Computed values

| formula | space group | functional | result |
|---|---|---|---|
| ScZrBi | #139 | optPBE-vdW | unit cell volume (12 atoms) 294.4 Å³ |
| VTiSi2 | #47 | PET-MAD-S 1.6 (machine-learned potential) | unit cell volume 54.30 Å³; number of atoms in the cell 4 |
| KLu5Se8 | #12 | r2SCAN+rVV10 | unit cell volume 778.7 Å³; number of atoms in the cell 28 |
| WGa4 | #229 | r2SCAN meta-GGA | unit cell volume (Z = 2) 199.6 Å³ |
| MgNi2Al | #225 | PET-OMAD-S (machine-learned potential) | unit cell volume (16 atoms) 200.7 Å³ |
| RbAlF2Cl2 | #123 | r2SCAN meta-GGA | unit cell volume 114.6 Å³; number of atoms in the cell 6; volume per atom 19.10 Å³ |
| CdMnTe2 | #8 | GGA-PBEsol | unit cell volume (8 atoms) 251.5 Å³ |
| Ca2PtN2 | #71 | r2SCAN+rVV10 | unit cell volume (10 atoms) 147.9 Å³ |